Formula	Symmetry	Theory	Remark	Result
Ru$_2$Ir	Cmcm, No. 63	DFT-PBEsol	-	total spin moment 0.00 μB/formula unit
RbSrCl3	Pm-3m	r2SCAN+rVV10	-	magnetic moment 0.00 μB/formula unit
Sc2TiZn6	P6/mmm	WC	-	total magnetization per formula unit 0.63 μ_B
Nb6RhPd	Pm-3	r2SCAN+rVV10	-	total magnetic moment per formula unit 0.00 μB
ErBi$_2$O$_4$Cl	P4/mmm, No. 123	DFT-HSE06	4f moments left out	total spin moment 0.00 μB per formula unit
Sc$_2$InTe	P6$_3$/mmc, No. 194	DFT-r2SCAN	-	net magnetic moment 0.00 μB/formula unit
OsIr$_7$Al$_8$	Pm$\bar{3}$m, No. 221	DFT-r2SCAN	-	net moment per formula unit 0.00 μB
CaPbS$_2$	P4/mmm, No. 123	r2SCAN+rVV10	-	total spin moment per formula unit 0.00 μB
Hf2FeCoNi2GaAl	Pmm2	MVS	another spin order may be lower	total magnetic moment 3.01 μB per formula unit
Mn$_4$GeSi$_3$	P2$_1$, No. 4	DFT-r2SCAN	-	total spin moment per formula unit 8.2 μB
ScGeBO$_5$	P6$_3$/mmc, No. 194	DFT-r2SCAN	-	total spin moment 0.00 μB/formula unit
Sc$_4$Mn$_4$PbSi$_3$	I4mm, No. 107	DFT-HSE06	another spin order may be lower	total spin moment 15.45 μB per formula unit
Cs$_2$P$_2$Se$_6$	Immm, No. 71	r2SCAN+rVV10	-	magnetic moment per formula unit 0.00 μB
Mg$_{17}$Ga$_{12}$	I$\bar{4}$3m, No. 217	DFT-r2SCAN	-	total spin moment 0.00 μB per formula unit
sulvanite-type Cu$_3$TaTe$_4$	-	r2SCAN+rVV10	-	magnetic moment 0.00 μB/formula unit
Sc$_3$TiN$_4$	Cmmm, No. 65	DFT-r2SCAN	-	magnetic moment 0.00 μB/formula unit
ZnFeIrO6	P-31c	DFT-r2SCAN	-	magnetic moment 0.00 μB/formula unit
Cu2TiSi4O12	C2/m	r2SCAN+U+rVV10	-	total magnetization per formula unit 0.00 μ_B
Lu$_2$MoFe$_3$	R$\bar{3}$m, No. 166	DFT-PBEsol	-	total magnetic moment per formula unit 0.00 μB
Bi3RuO7	P-1	DFT-HSE06	-	total magnetic moment 0.00 μB/formula unit
Ba$_9$Ca$_3$La$_4$Fe$_8$O$_{30}$	P1, No. 1	r2SCAN+U	the magnetic order is undecided	net magnetic moment 20.00 μB/formula unit
BaAl2V2O8	P-3	DFT-PBEsol	another spin order may be lower	net magnetic moment 2.00 μB per formula unit
ScPtP	Pnma	DFT-r2SCAN	-	net magnetic moment 0.00 μB/formula unit
LiPd2Be	Fm-3m	DFT-r2SCAN	-	magnetic moment 0.00 μB per formula unit
Li2CuSb	P4/nmm	DFT-r2SCAN	-	total magnetization per formula unit 0.00 μ_B
Ca4HfN4	P-1	DFT-r2SCAN	-	magnetic moment per formula unit 0.00 μB
PdTe$_3$	Im$\bar{3}$m, No. 229	r2SCAN+rVV10	-	total magnetization per formula unit 0.00 μ_B
A15 V$_3$Ga	-	LDA (VWN)	-	total spin moment per formula unit 0.00 μB
LiMo$_2$SbO$_8$	C2/c, No. 15	DFT-r2SCAN	-	net magnetic moment 0.00 μB per formula unit
V2MoTe6	P-1	DFT-HSE06	doubtful; another spin order may be lower	net moment 1.43 μB/formula unit
Sc$_3$S$_4$	R$\bar{3}$m, No. 166	r2SCAN+rVV10	-	total spin moment 0.00 μB/formula unit
YAlGeO$_5$	Pbam, No. 55	DFT-HSE06	-	net magnetic moment 0.00 μB/formula unit